Sc6Ni16Ge7 [Fm-3m], (311) surface | r²SCAN | surface energy σ: 1.99 J/m²
Ca2SnS4 (100) [#55], film thickness 7.0 Å | r2SCAN+D3(BJ) | surface energy σ: 1.10 J/m²
SrAuCuGe2 (100) [#119], film thickness 10.9 Å | r2SCAN+SOC | surface energy σ: 0.96 J/m²
LiFeSi2 (210) [#225], non-spin-polarized | r²SCAN | surface energy σ: 1.00 J/m²
CaMoSiO5 (110) [#15], O-terminated, with CaSiO beneath | r2SCAN+U | surface energy σ: 1.32 J/m²
LiSnN (10-10) [#186] | r2SCAN+rVV10 | surface energy σ: 0.83 J/m²
Pd3Au3Cu2 (100) [#71], film thickness 5.9 Å | r²SCAN | surface energy σ: 1.58 J/m²
TbScAgGa3 (10-12) [#156] | r²SCAN | surface energy σ: 1.25 J/m²
Ga4P3N (100) [#38] | r2SCAN+rVV10 | surface energy σ: 0.83 J/m²
LaMoN3 (22-1) [#8] | r²SCAN | surface energy σ: 1.24 J/m²
Y2Cl3 (20-1) [#12] | r²SCAN | surface energy σ: 0.07 J/m²
InVO4-III (010) | r²SCAN | surface energy σ: 0.87 J/m²
In3GaSb4 [I-42m], (211) surface | r2SCAN+rVV10 | surface energy σ: 0.66 J/m²
Li3AlO3 [C2221], (100) surface | r²SCAN | surface energy σ: 0.84 J/m²
Ti3V2Si3 (10-12) [#193] | r²SCAN | surface energy σ: 2.39 J/m²
MgZn3O4 (211) [#215] | r²SCAN | surface energy σ: 1.62 J/m²